Computed values

[r²SCAN+rVV10] Tl(0001)/C(0001) (graphite structure) stack (remark: this method failed its lab check): work of interfacial separation per unit area = 0.46 J m⁻², work of adhesion (capped at twice the metal surface energy) = 0.46 J m⁻², contact angle θ = 91 deg
[r²SCAN+rVV10] TiNiSn(100) covered by MgO(100): interface separation energy = 0.929 J m⁻², shortest nearest-neighbour distance across the interface = 1.94 Å, interface dipole potential = -1.11 eV
[r²SCAN+rVV10] Mo(110)/Ti-terminated Ti3SiC2(0001) (312 MAX type) stack: work of interfacial separation per unit area = 4.92 J m⁻², work of adhesion (capped at twice the metal surface energy) = 4.92 J m⁻², contact angle θ = 62.6 deg, vertical distance across the interface = 2.44 Å
[r²SCAN+rVV10] NdCd(111) covered by V5Si3(101), coincidence cell 2: interface separation energy = 2.64 J m⁻², shortest nearest-neighbour distance across the interface = 2.75 Å, work function difference (V5Si3 minus NdCd) = 0.633 eV
[r²SCAN+rVV10] Ba3P2O8(0001) covered by YPd3(111) (remark: this method failed a lab check: work of separation): interface separation energy = 0.950 J m⁻²
[r²SCAN+rVV10] Pm-3n Mo3Ga(110) on P3121 Te(10-10) (remark: this method failed a lab check: work of separation): interface separation energy = 3.57 J m⁻²
[r²SCAN+rVV10] ZnRh2O4(110) covered by SiC(110) [F-43m]: interface separation energy = 3.37 J m⁻², shortest nearest-neighbour distance across the interface = 1.66 Å, interface dipole potential = 0.94 eV
[r²SCAN+rVV10] MnF2(100) covered by InNbO4(010): interface separation energy = 0.752 J m⁻², shortest nearest-neighbour distance across the interface = 2.12 Å, interface dipole potential = -0.601 eV
[r²SCAN+rVV10] TiN(001)/C-terminated MoC(0001) (tungsten carbide type) stack: work of interfacial separation per unit area = 4.19 J m⁻², work of adhesion (capped at twice the metal surface energy) = 3.56 J m⁻², contact angle θ = 0 deg, vertical distance across the interface = 1.89 Å
[r²SCAN+rVV10] CuTe(001) covered by Ir2P(100): interface separation energy = 2.31 J m⁻², shortest nearest-neighbour distance across the interface = 2.55 Å, work function difference (Ir2P minus CuTe) = 0.365 eV
[r²SCAN+rVV10] Ru(0001)/TaSi2(10−11) (C40 type) stack (remark: this method failed its lab check): work of interfacial separation per unit area = 4.59 J m⁻², work of adhesion (capped at twice the metal surface energy) = 4.59 J m⁻², contact angle θ = 65 deg
[r²SCAN+rVV10] WN(10-10) covered by Ta(100): interface separation energy = 4.17 J m⁻², shortest nearest-neighbour distance across the interface = 2.06 Å, work function difference (Ta minus WN) = -0.89 eV
[r²SCAN+rVV10] Ca(001)/LiF(001) (rock salt type) stack (remark: this method failed a lab check: a work of adhesion's change between two substrates): work of interfacial separation per unit area = 0.15 J m⁻², work of adhesion (capped at twice the metal surface energy) = 0.15 J m⁻², contact angle θ = 136 deg
[r²SCAN+rVV10] Pbcn FeAl3Si2(001) on Fm-3m HoAs(100): interface separation energy = 1.28 J m⁻², shortest nearest-neighbour distance across the interface = 2.40 Å, work function difference (FeAl3Si2 minus HoAs) = 0.461 eV
[r²SCAN+rVV10] NiSi(001) covered by LuS(100): interface separation energy = 2.01 J m⁻², shortest nearest-neighbour distance across the interface = 2.72 Å, work function difference (LuS minus NiSi) = -2.16 eV
[r²SCAN+rVV10] FeSe2(010) covered by rhombohedral Ga2O3(01-12): interface separation energy = 1.05 J m⁻², shortest nearest-neighbour distance across the interface = 2.16 Å, interface dipole potential = -0.31 eV
[r²SCAN+rVV10] Ti3AlN(100) covered by W2B(211): interface separation energy = 4.22 J m⁻², shortest nearest-neighbour distance across the interface = 2.22 Å, work function difference (W2B minus Ti3AlN) = 0.735 eV
[r²SCAN+rVV10] BaSnO3(110) covered by cubic CdS(110), coincidence cell 3: interface separation energy = 0.694 J m⁻², shortest nearest-neighbour distance across the interface = 1.64 Å, interface dipole potential = 0.322 eV
[r²SCAN+rVV10] Y2SiO5(20-1) covered by Sn(101) (remark: this method failed a lab check: work of separation): interface separation energy = 0.63 J m⁻²
[r²SCAN+rVV10] tetragonal BaTiO3(110) covered by BaTi2O5(10-1): interface separation energy = 2.10 J m⁻², shortest nearest-neighbour distance across the interface = 1.88 Å, interface dipole potential = 0.180 eV
[r²SCAN+rVV10] Mo(110)/TiO2-terminated BaTiO3(001) (cubic perovskite type) stack (remark: this method failed a lab check: a work of adhesion's change between two substrates): work of interfacial separation per unit area = 2.36 J m⁻², work of adhesion (capped at twice the metal surface energy) = 2.36 J m⁻², contact angle θ = 108 deg
[r²SCAN+rVV10] rhombohedral GeTe(11-20) covered by Sb2Te(0001) (remark: this method failed a lab check: work of separation): interface separation energy = 0.334 J m⁻²
[r²SCAN+rVV10] Ba2CaWO6(110) covered by Mo2N(001) (remark: this method failed a lab check: work of separation): interface separation energy = 2.89 J m⁻²
[r²SCAN+rVV10] CaS(100) covered by ScPt3(100) (remark: this method failed a lab check: work of separation): interface separation energy = 1.62 J m⁻²